Calculated properties

| Crystal | Space group | Functional | Result |
|---|---|---|---|
| ThTl3 | Pm-3m | DFT-r2SCAN | logarithmic mean energy of the phonons that couple in r2SCAN 7.6 meV; London penetration depth without defects in r2SCAN 36 nm; coherence length without defects in r2SCAN 2742 nm; product of λ and the phonons' mean square energy 33 meV² |
| Nb<sub>2</sub>Ge | Cmce | DFT-r2SCAN | logarithmic mean energy of the phonons that couple in r2SCAN 12.6 meV; London penetration depth without defects in r2SCAN 66 nm; coherence length without defects in r2SCAN 59 nm; spread of the superconducting gap over the Fermi surface in r2SCAN 89 %; product of λ and the phonons' mean square energy in r2SCAN 221 meV² |
| Sc2Zr3N4 | C2/m | DFT-r2SCAN | logarithmic mean energy of the phonons that couple in r2SCAN 32.2 meV; London penetration depth without defects in r2SCAN 57 nm; coherence length without defects in r2SCAN 180 nm; spread of the superconducting gap over the Fermi surface in r2SCAN 62 %; product of λ and the phonons' mean square energy in r2SCAN 856 meV² |
| SrNi<sub>2</sub>Si | R-3m | DFT-r2SCAN | logarithmic mean energy of the phonons that couple in r2SCAN 18.8 meV; product of λ and the phonons' mean square energy in r2SCAN 159 meV² |